DFT results

crystal	symmetry	case	theory	result
HfZrTa2Si2	I4mm	-	r2SCAN	worst-axis ρ<sub>0λ</sub> 20.9 ×10⁻¹⁶ Ω m²
FO<sub>3</sub>ScSr<sub>2</sub>	No. 129	p-type transport	HSE06 with spin–orbit coupling	peak thermoelectric power factor per relaxation time at 300 K 8.8 ×10¹⁰ W/(m K² s); peak thermoelectric power factor per relaxation time at 600 K 19 ×10¹⁰ W/(m K² s); peak thermoelectric power factor per relaxation time at 900 K 41 ×10¹⁰ W/(m K² s)
Pd<sub>3</sub>Zr<sub>2</sub>	No. 139	-	r2SCAN	mean Bader atomic volume of zirconium 13.6 Å³; mean Bader atomic volume of palladium 20.6 Å³
Ir<sub>3</sub>MgNb<sub>2</sub>	No. 123	-	r2SCAN	Drude plasma frequency 6.04 eV; root-mean-square Fermi velocity 5.25 ×10⁵ m/s; ρ<sub>0</sub> × λ 8.26 ×10⁻¹⁶ Ω m²; lowest Drude plasma frequency 5.18 eV; maximum plasma frequency 6.43 eV; resistivity–mean free path product along the best axis 7.17 ×10⁻¹⁶ Ω m²